formula & symmetry & theory & magnetic polarization J (spin only) [T] & experiment \\
\hline
Li2TlCrF8 & Cmmm, #65 & r2SCAN with spin–orbit coupling & 0.25 & - \\
Ni12Ga3Si & P4/mmm, #123 & r2SCAN with spin–orbit coupling & 0.22 & - \\
ScFe5Al7 & Imm2, #44 & r2SCAN with spin–orbit coupling & 0.65 & - \\
Cr3FeRh12 & P4/mmm & r2SCAN with spin–orbit coupling & 0.08 & - \\
V2Ni8Pt & C2/m, #12 & r2SCAN with spin–orbit coupling & 0.22 & - \\
SrCuOSe & P63mc, #186 & r2SCAN with spin–orbit coupling & 0.08 & - \\
FeCo6Pt & C2/m, #12 & r2SCAN with spin–orbit coupling & 1.81 & - \\
TiW3Fe8 & P3m1, #156 & r2SCAN with spin–orbit coupling & 1.46 & - \\
VCrNi14 & P4/mmm, #123 & r2SCAN with spin–orbit coupling & 0.55 & - \\
NaBeVSe3 & Cmcm, #63 & r2SCAN with spin–orbit coupling & 0.19 & - \\
VPO4·H2O & C2/c, #15 & r2SCAN with spin–orbit coupling & 0.27 & - \\
Sc6Fe2Ge & Immm, #71 & r2SCAN with spin–orbit coupling & 0.11 & - \\
Li4CrSnO6 & C2, #5 & r2SCAN with spin–orbit coupling & 0.21 & - \\
V3CrCo12 & P4/mmm & r2SCAN with spin–orbit coupling & 0.43 & - \\
Co2NiGe2 & Pmma & r2SCAN with spin–orbit coupling & 0.15 & - \\
triiron boride (Fe3B) & Cmcm, #63 & r2SCAN with spin–orbit coupling & 2.13 & Fe3B (phase not stated): saturation magnetisation = 1.6 T (298 K) \\
ScMg2Co & P4mm & r2SCAN with spin–orbit coupling & 0.09 & - \\
Ti4CrRh3 & P4/mmm & r2SCAN with spin–orbit coupling & 0.05 & - \\
ScFeB2 & Pnma, #62 & r2SCAN with spin–orbit coupling & 0.31 & - \\
Cr2As & P-62m, #189 & r2SCAN with spin–orbit coupling & 0.21 & - \\
TiFePd2 & P4/mmm, #123 & r2SCAN with spin–orbit coupling & 0.37 & - \\
Ni8Zn2Sn & C2/m, #12 & r2SCAN with spin–orbit coupling & 0.19 & - \\
CoPd2Au & P4/mmm, #123 & r2SCAN with spin–orbit coupling & 0.52 & - \\
WNi14Ga & P4/mmm & r2SCAN with spin–orbit coupling & 0.40 & - \\